BaPb₂TeO₆ (P2₁/c)
functional: r2SCAN meta-GGA
unit cell volume (Z = 2): 335.2 Å³

Zn₇S₃Te₄ (Imm2)
functional: DFT (PBEsol)
unit cell volume: 668.8 Å³
number of atoms in the cell: 28
volume per atom: 23.89 Å³

silver gallium selenide (C2)
functional: DFT (PBEsol)
unit cell volume: 194.4 Å³
number of atoms in the cell: 8

AlIn2Se2S2 (C2/m)
functional: HSEsol
unit cell volume: 298.4 Å³
number of formula units Z: 2
volume per atom: 21.31 Å³

MgSn₃O₄ (C2/m)
functional: MACE-MPA-0+D3(BJ) (machine-learned potential)
unit cell volume: 565.0 Å³
number of formula units Z: 4

magnesium indium oxide (R3m)
functional: PET-OMat-S (machine-learned potential)
unit cell volume (hexagonal axes): 551.8 Å³
number of formula units Z: 6
volume per atom: 13.14 Å³

Sn4PbGeSi2 (Cm)
functional: HSE06 hybrid DFT
unit cell volume: 476.6 Å³
number of atoms in the cell: 16
volume per atom: 29.79 Å³

CsK3Te2 (P-4m2)
functional: PET-MAD-S 1.6 (machine-learned potential)
unit cell volume: 294.2 Å³
number of atoms in the cell: 6

Ni5Cd4Ga (P4/m)
functional: PET-OMat-S (machine-learned potential)
unit cell volume: 146.9 Å³
number of atoms in the cell: 10

W2GaC (R3m)
functional: HSE06 hybrid DFT
unit cell volume (hexagonal axes, Z = 3): 156.9 Å³
volume per atom: 13.07 Å³

Ag₂HfSO₆ (Fm3̄m)
functional: r2SCAN meta-GGA
unit cell volume (40 atoms): 418.0 Å³

SrSnOTe (Pnma)
functional: r²SCAN+rVV10
unit cell volume (Z = 4): 413.1 Å³

potassium orthostannate (P1̄)
functional: r²SCAN+rVV10
unit cell volume (Z = 2): 353.0 Å³

Cu3S2 (P-421m)
functional: r2SCAN meta-GGA
unit cell volume: 153.0 Å³
number of atoms in the cell: 10

Mg₃Sc₄Al (P4/mmm)
functional: r2SCAN meta-GGA
unit cell volume (Z = 1): 177.3 Å³

Ba8Sr2Mg2Ga2OsTa2W3O30 (Immm)
functional: r²SCAN+U
unit cell volume (100 atoms): 1308 Å³
volume per atom: 13.08 Å³

Sr₂LaAlO₅ (Pbcm)
functional: r2SCAN meta-GGA
unit cell volume: 518.8 Å³
number of atoms in the cell: 36
volume per atom: 14.41 Å³

ZnAlPS (R3m)
functional: DFT (PBEsol)
unit cell volume (hexagonal axes): 238.0 Å³
number of atoms in the cell: 12
volume per atom: 19.83 Å³

Fe₉Zn (R3̄m)
functional: r2SCAN meta-GGA
unit cell volume (hexagonal axes): 355.8 Å³
number of formula units Z: 3
volume per atom: 11.86 Å³

PbMgSeTe (R3m)
functional: DFT (PBEsol)
unit cell volume (hexagonal axes): 323.0 Å³
number of formula units Z: 3

LaCuI₄ (P4/nbm)
functional: r²SCAN+D4
unit cell volume: 432.1 Å³
number of atoms in the cell: 12

Ba2PbO4 (Pbam)
functional: DFT (PBE)
unit cell volume (14 atoms): 257.4 Å³
volume per atom: 18.39 Å³

Hf₂CAs (P6₃/mmc)
functional: HSE06 hybrid DFT
unit cell volume (Z = 2): 126.5 Å³

Zr₄BN (Imma)
functional: r2SCAN meta-GGA
unit cell volume (Z = 4): 423.1 Å³